* In₀.₅Ga₀.₅As₀.₀₆₂₅Sb₀.₉₃₇₅/InAlAs (81.25% In) heterostructure, coherently strained to (001)-oriented In₀.₁₂₅Al₀.₈₇₅Sb: HSE06+SOC conduction band step from the first layer to the second layer -0.428 eV, valence band step from the second layer to the first layer 0.545 eV, theoretical Eg(first layer) 0.239 eV, theoretical Eg(second layer) 0.356 eV
* Zn₀.₇₅Mg₀.₂₅Se₀.₇₅Te₀.₂₅/MgSSe (81.25% Se) heterostructure, coherently strained to (001)-oriented Hg₀.₀₆₂₅Cd₀.₉₃₇₅S: HSE06+SOC conduction band step from the first layer to the second layer 0.345 eV, valence band step from the second layer to the first layer 1.14 eV, theoretical Eg(first layer) 2.13 eV, theoretical Eg(second layer) 3.61 eV
* Si0.625Ge0.375/Si0.90625Sn0.09375 on Si(001): HSE06+SOC conduction band step from the first layer to the second layer -0.158 eV, valence band step from the second layer to the first layer -0.00605 eV, theoretical Eg(first layer) 0.856 eV, theoretical Eg(second layer) 0.693 eV
* In₀.₃₁₂₅Al₀.₆₈₇₅As₀.₅₆₂₅P₀.₄₃₇₅/AlAs heterostructure, coherently strained to (001)-oriented GaAs: HSE06+SOC conduction band step from the first layer to the second layer -0.0444 eV, valence band step from the second layer to the first layer 0.0665 eV, theoretical Eg(first layer) 1.95 eV, theoretical Eg(second layer) 1.97 eV
* ZnCdSe (6.25% Zn)/CdMgSe (37.5% Cd) heterostructure, coherently strained to (001)-oriented Zn₀.₁₂₅Cd₀.₈₇₅Se: HSE06+SOC conduction band step from the first layer to the second layer 0.678 eV, valence band step from the second layer to the first layer 0.451 eV, theoretical Eg(first layer) 1.41 eV, theoretical Eg(second layer) 2.54 eV
* ZnSeTe (50% Te)/ZnSSe (31.25% Se) heterostructure, coherently strained to (001)-oriented GaAs: HSE06+SOC conduction band step from the first layer to the second layer -0.227 eV, valence band step from the second layer to the first layer 0.990 eV, theoretical Eg(first layer) 1.92 eV, theoretical Eg(second layer) 2.68 eV
* In₀.₃₁₂₅Ga₀.₆₈₇₅As₀.₉₃₇₅Sb₀.₀₆₂₅/Al₀.₈₇₅Ga₀.₁₂₅As₀.₆₂₅Sb₀.₃₇₅ heterostructure, coherently strained to (001)-oriented In₀.₆₂₅Ga₀.₃₇₅P: HSE06+SOC conduction band step from the first layer to the second layer 0.540 eV, valence band step from the second layer to the first layer 0.084 eV, theoretical Eg(first layer) 0.749 eV, theoretical Eg(second layer) 1.373 eV
* β-Al₀.₅In₀.₂₅Ga₁.₂₅O₃/β-(Al₀.₃₇₅Ga₀.₆₂₅)₂O₃ heterostructure, coherently strained to (001)-oriented β-Ga₂O₃: a dielectric-dependent hybrid+SOC conduction band step from the first layer to the second layer 0.452 eV, theoretical Eg(first layer) 5.16 eV, theoretical Eg(second layer) 5.71 eV
* β-(Al0.125Ga0.875)2O3/β-Ga2O3 heterostructure, coherently strained to (2̄01)-oriented β-(Al0.125Ga0.875)2O3: a dielectric-dependent hybrid+SOC conduction band step from the first layer to the second layer -0.192 eV, theoretical Eg(first layer) 5.306 eV, theoretical Eg(second layer) 5.118 eV
* Zn₀.₁₈₇₅Cd₀.₅₆₂₅Mg₀.₂₅S₀.₉₃₇₅Te₀.₀₆₂₅/CdS heterostructure, coherently strained to (001)-oriented MgS₀.₈₁₂₅Te₀.₁₈₇₅: HSE06+SOC conduction band step from the first layer to the second layer -0.439 eV, valence band step from the second layer to the first layer 0.155 eV, theoretical Eg(first layer) 2.377 eV, theoretical Eg(second layer) 2.093 eV
* SrZrO₃/KTa₀.₅Nb₀.₅O₃ heterostructure, coherently strained to (001)-oriented KTa₀.₅Nb₀.₅O₃: a dielectric-dependent hybrid+SOC (remark: this method failed a lab check: barrier for electrons) conduction band step from the first layer to the second layer -2.278 eV
* In₀.₄₃₇₅Al₀.₁₈₇₅Ga₀.₃₇₅As/In₀.₅Al₀.₅As₀.₉₃₇₅Sb₀.₀₆₂₅ heterostructure, coherently strained to (001)-oriented InP: HSE06+SOC conduction band step from the first layer to the second layer 0.277 eV, valence band step from the second layer to the first layer 0.072 eV, theoretical Eg(first layer) 0.918 eV, theoretical Eg(second layer) 1.267 eV